| compound | space group | method | remark | result |
|---|---|---|---|---|
| SrMn2N2 | I4/mmm | r2SCAN | - | largest atomic magnetic moment 3.21 Bohr magnetons; J$_s$ 0.00 T; energy change from FM to the most stable non-FM ordering -592 meV per magnetic atom |
| rhombohedral GdOCl | R$\bar{3}$m | r2SCAN | - | largest atomic magnetic moment 6.86 Bohr magnetons; J$_s$ 0.00 T; energy change from FM to the most stable non-FM ordering -4 meV per magnetic atom |
| Mn2Ni3Si | P63/mmc | r2SCAN | - | largest atomic magnetic moment 3.88 Bohr magnetons; J$_s$ 0.00 T; modulus of the electron spin polarization P(E$_F$) 0.0 %; energy change from FM to the most stable non-FM ordering -24 meV per magnetic atom |
| orthorhombic Sr$_2$RuCu$_3$As$_4$ | C222 | r2SCAN | the magnetic order is undecided | largest atomic magnetic moment 0.72 Bohr magnetons; J$_s$ 0.00 T; modulus of the electron spin polarization P(E$_F$) 0.0 %; energy change from FM to the most stable non-FM ordering -6 meV per magnetic atom |